Simulation summary

formula  symmetry  theory  remark  result
Ni2CoGe2  P2_12_12_1  r2SCAN meta-GGA  -  volume of the conventional unit cell 248.8 Å³; number of atoms in the cell 20; volume per atom 12.44 Å³
Bi2CoGeO6  R3  PET-OMat-S (machine-learned potential)  -  volume of the conventional unit cell (hexagonal axes) 380.0 Å³; number of formula units Z 3
InMnNO  Pmc2_1  r2SCAN meta-GGA  not the ground state  volume of the conventional unit cell (8 atoms) 116.1 Å³; volume per atom 14.51 Å³
TlNaCs2F6  R-3m  r2SCAN meta-GGA  -  volume of the conventional unit cell (hexagonal axes) 1141 Å³; number of atoms in the cell 60; volume per atom 19.02 Å³
TiTaN2  P-3m1  DFT (PBEsol)  -  volume of the conventional unit cell 40.60 Å³; number of atoms in the cell 4
Pt4Pd3Mo2  C2/m  r2SCAN meta-GGA  -  volume of the conventional unit cell 269.8 Å³; number of formula units Z 2; volume per atom 14.99 Å³
Mg2GeZnO4  P4mm  DFT (PBE)  -  volume of the conventional unit cell (8 atoms) 95.41 Å³; volume per atom 11.93 Å³
InNi4U  F-43m  r2SCAN meta-GGA  doubtful  volume of the conventional unit cell (24 atoms) 343.3 Å³; volume per atom 14.30 Å³
CaBaSb  P4/nmm  r2SCAN meta-GGA  -  volume of the conventional unit cell (6 atoms) 223.6 Å³
BaAg2AuZn  I4mm  rev-vdW-DF2  -  volume of the conventional unit cell (10 atoms) 233.4 Å³
Mn3Ni4CaO12  Im-3  r2SCAN meta-GGA  -  volume of the conventional unit cell (40 atoms) 374.0 Å³
HfTaNbC3  Imm2  r2SCAN meta-GGA  -  volume of the conventional unit cell 138.7 Å³; number of atoms in the cell 12; volume per atom 11.56 Å³
lanthanum arsenate  I4_1/amd  r2SCAN meta-GGA  -  volume of the conventional unit cell (24 atoms) 359.8 Å³
ordered Si0.5Sn0.5  P-6m2  DFT-LDA  -  volume of the conventional unit cell 106.4 Å³; number of atoms in the cell 4
SnSi2CGe2  P3m1  DFT (PBEsol)  doubtful: the cell's symmetry or starting geometry may have kept it from a lower structure  volume of the conventional unit cell 115.6 Å³; number of atoms in the cell 6
BiCuAg  I4/mmm  r2SCAN meta-GGA  -  volume of the conventional unit cell 242.1 Å³; number of formula units Z 4